Calculated properties

With r2SCAN, we obtain for Hf2ZrCo (space group #123) an ε″ (interband, 3 eV) of 15 and an ε″ (interband, 5 eV) of 9.7. With PBEsol, we obtain for BeZnTe2 (space group P-4m2) a volume per atom of 24.9 Å³ per atom. Calculations on CoGaRhO4 (space group #91) (for T = 300 K) with r²SCAN+U yield a phonon frequency at which cumulative κ_lat reaches 50% of the total of 64 cm⁻¹ and a phonon frequency at which cumulative κ_lat reaches 90% of the total of 124 cm⁻¹. With r2SCAN, we obtain for CuMg14AlO16 (space group #123) (for T = 300 K) a lattice thermal conductivity κ_L of 12 W m⁻¹ K⁻¹, an isotopically pure lattice thermal conductivity of 12 W m⁻¹ K⁻¹, a lattice contribution to the thermal conductivity with 100 nm grains of 6.8 W m⁻¹ K⁻¹, a lattice thermal diffusivity of 3.7 mm²/s, a volumetric heat capacity at constant volume of 3.32 MJ/(m³ K) and a heat-capacity-weighted mean anharmonic linewidth relative to frequency (%) of 2.0. With r2SCAN, we obtain for La2GaSn8 (space group #123) a calculated band gap including spin-orbit coupling of 0.00 eV. Calculations on vanadomalayaite (CaVSiO5) with r²SCAN+U yield a C44 of 47.3 GPa, a C55 of 107 GPa, a C66 of 66.0 GPa, a C15 of 47.6 GPa, a C25 of 6.3 GPa and a C35 of -22.3 GPa. Calculations on a (0 0 1) slab of Ni2PdTe2 (space group #11) (slab: large) with r2SCAN yield an E_ads(F) from r2SCAN of 0.65 eV. With r2SCAN, we obtain for Pt4In (space group I4/m) an unscreened free-electron (Drude) plasma energy of 3.98 eV, a minimum unscreened plasma energy over polarizations of 3.81 eV, a ħω of the lowest plasmon of 22.93 eV, a −Re(ε)/Im(ε) at a wavelength of 633 nm of 0.36, a solar absorptance of an opaque sample of 35 % and a visible light transmittance of a 10 nm film of 18 %. With r²SCAN+U, we obtain for Cu3ZnCo4O12 (space group #204) a calculated band gap of 0.00 eV. Calculations on BiSc3Te2 (space group #71) with r²SCAN+rVV10 yield an E_form of -1.16 eV/atom. With r²SCAN+rVV10, we obtain for Cs3Ce2SnS6 (space group #12) a Sn 5s-band center vs. E_F (occupied states) of -5.10 eV, a Sn 5p orbital occupancy per atom of 1.6, a S 3p orbital occupancy per atom of 4.8 and a S 3p-band center vs. E_F (occupied states) of -2.37 eV. Calculations on HfOs on AlGaN2(0001) with r²SCAN with HSE06 band edges (remark: this method failed its lab check) yield a Schottky barrier to the conduction band of 1.60 eV and a Schottky barrier to the valence band of 2.59 eV. With r2SCAN, we obtain for Ba3Au3Zn8 (space group C2/m) a volume per atom of 22.9 Å³ per atom. Calculations on YMnCoB2 (space group #119) with r2SCAN yield a plasma energy of 3.96 eV, an rms band velocity at the Fermi level of 4.59 ×10⁵ m/s, a bulk resistivity × electron mean free path of 15.2 ×10⁻¹⁶ Ω m² and a transport spin polarization P_t of 36 %. With r2SCAN, we obtain for NbAlB4 (space group #191) a Nb 4d partial density of states at the Fermi level per eV per Nb atom of 0.42, an Al 3p partial density of states at the Fermi level per eV per Al atom of 0.020 and a B 2p partial density of states at the Fermi level per eV per B atom of 0.048. Calculations on Sc6TeSSe (space group #8) with r2SCAN (remark: doubtful: the average over energy may be far from the value at the Fermi level itself, and can even change the other way) yield an electronic density of states near the Fermi level (within about 0.2 eV) of 0.739 states/eV per atom. Calculations on LiCuZrSe3 (space group #11) with HSE06 yield a calculated smallest valence-to-conduction band separation at the same k-point of 0.88 eV and a calculated band gap including spin-orbit coupling of 0.81 eV. With r²SCAN+rVV10, we obtain for C17H19IN2O (space group #2) a zz component of the O electric-field-gradient tensor in its principal axis system of -16.9 ×10²¹ V/m², a quadrupole asymmetry parameter for oxygen of 0.04, an O quadrupolar coupling magnitude of 10.4 MHz, a highest nuclear quadrupole resonance frequency of oxygen of 3.13 MHz, a zz component of the I electric-field-gradient tensor in its principal axis system of 108 ×10²¹ V/m² and a quadrupole asymmetry parameter for iodine of 0.11. Calculations on HfZr2Ni3PdAs4 (space group Pm) with r2SCAN yield an average Hf Bader charge of 1.74 e, an average Zr Bader charge of 1.60 e, an average Ni Bader charge of -0.22 e, an average Pd Bader charge of -0.44 e and an average As Bader charge of -0.96 e. With r²SCAN+U, we obtain for MnGa2O4 (space group #82) a volume per atom of 13.6 Å³ per atom. Calculations on CaIr2In3 (space group Cmcm) with r2SCAN yield a plasma energy of 3.63 eV, an rms band velocity at the Fermi level of 4.61 ×10⁵ m/s, a bulk resistivity × electron mean free path of 19.7 ×10⁻¹⁶ Ω m², a minimum plasma frequency of 3.16 eV, a maximum plasma frequency of 4.04 eV and a ρλ along the most favorable axis of 16.5 ×10⁻¹⁶ Ω m². With r²SCAN with HSE06 band edges, we obtain for interstitial sulfur in AgBS2 (space group #161) (remark: further charges may be stable) a (0/2−) thermodynamic transition level above the valence band edge of 1.46 eV and a (0/2−) thermodynamic transition level below the conduction band edge of 1.57 eV. With r²SCAN with spin–orbit coupling, we obtain for Cs2MnCl4 (space group P21/m) a MAE density of 0.0075 MJ/m³ and a MAE of 0.011 meV per magnetic atom. Calculations on antisite germanium on the magnesium sublattice in post-perovskite MgGeO3 with DD-RSH-CAM (remark: further charges may be stable) yield a (2+/0) thermodynamic transition level above the valence band edge of 4.01 eV and a (2+/0) thermodynamic transition level below the conduction band edge of 2.23 eV. With r²SCAN+U, we obtain for Fe13O14 (space group R-3) a Fe–O nearest-neighbor distance of 2.03 Å. Calculations on K3Ag2Cl6 (space group I4/mmm) with r²SCAN+rVV10 yield a calculated band gap of 0.00 eV. With r²SCAN with spin–orbit coupling, we obtain for holes in BiInO2 (space group P63/mmc) (remark: The undoped crystal's own electrons and holes change the coefficient by 10 μV/K or more up to 10²¹ per cm³ at 300 K, up to 10²¹ at 600 K and up to 10²¹ at 900 K, and the second set's often at heavier doping and lower temperature too. Those values, of which some even have their sign reversed, hang on the overlap, and on giving electrons and holes the same relaxation time. r2SCAN can close a real gap) a peak thermoelectric power factor per relaxation time at 300 K of 0.013 ×10¹⁰ W/(m K² s), a peak thermoelectric power factor per relaxation time at 600 K of 0.055 ×10¹⁰ W/(m K² s) and a peak thermoelectric power factor per relaxation time at 900 K of 0.13 ×10¹⁰ W/(m K² s). With OFR2, we obtain for MgLaCuGa2 (space group I-4m2) (remark: doubtful: it includes the strain energy of another functional's geometry) an E_form of -0.45 eV/atom. With PBEsol, we obtain for Ag3AsO4 (space group #161) (+1% [11-20] uniaxial strain, lateral dimensions fixed) an E(ε) − E(0) of 0.183 meV per atom and a tension-positive uniaxial stress of 0.768 GPa. Calculations on the 2D heterostructure phosphorene/MoSi2N4 with r²SCAN+rVV10 yield an areal binding energy of 19.1 meV/Å^2, an interlayer distance d of 3.46 Å and a potential step due to the interface dipole of 0.158 eV. With RPBE, we obtain for the (110) surface of Li3Pt3As2 (space group Cmcm) a RPBE-calculated sulfur adsorption energy ΔE_S* of -1.18 eV. With r²SCAN with HSE06 band edges, we obtain for antisite fluorine on the oxygen sublattice in NaVO2F2 (space group #4) (at (0.41, 0.51, 0.86) on Wyckoff site 2a, growth optimized to form this defect) (remark: further charges may be stable; Its formation energy is below zero at every Fermi level, so either the crystal takes up this defect in bulk, or a competing phase that would limit it isn't listed) a defect formation energy at the valence band maximum (q = +1) of -2.87 eV.